Simulation summary

1. C26H22MnN12 (P-1): r2SCAN+rVV10 shifted to the HSE06 gap onset of direct absorption at 1 per μm 3.31 eV, theoretical onset above band gap 0.14 eV, onset of direct absorption at 10 per μm 5.12 eV, direct absorption at 589 nm 0.00 per μm, efficiency of an ideal solar cell 0.5 μm thick by direct absorption 1.4 %
2. SrCaSn (Pnma), Sr_i: HSE06 (remark: further charges may be stable) transition level above valence band (+2/+1) 0.64 eV, transition level below conduction band (+2/+1) 0.03 eV, transition level above valence band (+1/0) 0.67 eV, transition level below conduction band (+1/0) 0.00 eV
3. In3NbTe2 (I4/mmm): r2SCAN volume 29.2 Å³/atom
4. tetragonal InGaSb2(001) [zincblende (100)]/tetragonal Ca4As2O(001) heterojunction: r2SCAN+rVV10 with HSE06 band edges valence offset (film less substrate) 1.05 eV, conduction offset (film less substrate) -0.701 eV